DFT results

DFT (r2SCAN) predicts that orthorhombic ZrIr6Al5 [Cmmm] has a states at the Fermi level of 0.24 per eV per atom.
DFT (r2SCAN) predicts that the (1 0 0) face of tetragonal FeCo3 [P4/mmm] (outermost layer FeCo, subsurface 2 Co) has a work function of 4.18 eV.
DFT (r2SCAN) gives the (0001) surface of Ti6N [P-31m] (ending in 3 Ti over N) an outer atoms move out from slab middle (Ti) of -0.05 Å.
r²SCAN+rVV10 gives the Bi2TeO6(010) [Cmce]/bismuth vanadate (010) [C2/c] interface a work of separation of 1.51 J/m², a shortest distance across of 2.34 Å and an interface dipole of -0.506 eV.
DFT (r2SCAN) gives rhombohedral Ga3AlPSb3 [R3m] a density of states within about 0.2 eV of the Fermi level of 0.032 states/eV per atom.
r²SCAN+rVV10 gives the ruthenium(0001) [P6_3/mmc]/tantalum phosphide (001) [I4_1md] interface, coincidence cell 2 a shortest distance across of 2.59 Å and a contact potential of 0.620 eV.
r²SCAN+rVV10 gives C7H7FN2S [P21/c] a mean Bader basin volume (C) of 10.1 Å³, a mean Bader basin volume (H) of 4.9 Å³, a mean Bader basin volume (N) of 15.1 Å³, a mean Bader basin volume (S) of 31.1 Å³ and a mean Bader basin volume (F) of 15.7 Å³.
r²SCAN+SOC predicts that trigonal Mg2Y2LuIn [P-3m1] (+0.75% biaxial strain in the (0001) plane) has a calculated band gap of 0.00 eV.
DFT (r2SCAN) predicts that La2CuInS5 [Cmc21] (at 300 K) has a frequency below which heat is carried (50%) of 42 cm-1 and a frequency below which heat is carried (90%) of 108 cm-1.
DFT (r2SCAN) gives tetragonal Ce2Ni5C3 [P4/mbm] a states at the Fermi level per eV per atom of its element (Ce 5d) of 0.21, a states at the Fermi level per eV per atom of its element (Ce 4f) of 2.39, a states at the Fermi level per eV per atom of its element (Ni 3d) of 0.28 and a states at the Fermi level per eV per atom of its element (C 2p) of 0.11.
r²SCAN+U gives trigonal AcInPuO6 [P-31c] an electrons per atom (filled shells, O 2p) of 4.6 and a band centre from the valence band top (filled shells, O 2p) of -2.36 eV.
r²SCAN+rVV10 gives monoclinic C5H11N3S [P2_1/c] an energy above hull of 174 meV/atom, a cohesive energy of 4.19 eV/atom and a density of 1.34 g/cm³.